Computed values

Calculations on Bi2ZrB2O8 (space group R-3m) with r2SCAN+rVV10 yield a volume of the conventional unit cell (hexagonal axes, Z = 3) of 411.8 Å³.
Calculations on SrMgCu2 (space group R3m) with optPBE-vdW yield a volume of the conventional unit cell (hexagonal axes, 12 atoms) of 287.1 Å³ and a volume per atom of 23.93 Å³.
With MACE-MPA-0 (machine-learned potential), we obtain for MgZn2Cd3SeSTe4 (space group Cm) a volume of the conventional unit cell of 744.5 Å³ and a number of atoms in the cell of 24.
Calculations on HfSHBr (space group R3m) with HSE06+D3 yield a volume of the conventional unit cell (hexagonal axes, 12 atoms) of 212.3 Å³.
Calculations on NbVMo6 (space group P4/mmm) with r²SCAN yield a volume of the conventional unit cell (Z = 1) of 124.6 Å³.
Calculations on K3Y15Sn4Se14 (space group P-1) with r²SCAN yield a volume of the conventional unit cell of 977.8 Å³, a number of atoms in the cell of 36 and a volume per atom of 27.16 Å³.
With SevenNet-0 (machine-learned potential), we obtain for SrGeNb2O8 (space group C2/m) a volume of the conventional unit cell of 384.4 Å³ and a number of atoms in the cell of 24.
Calculations on GaAlTeSSe (space group P1) with HISS yield a volume of the conventional unit cell (10 atoms) of 262.4 Å³.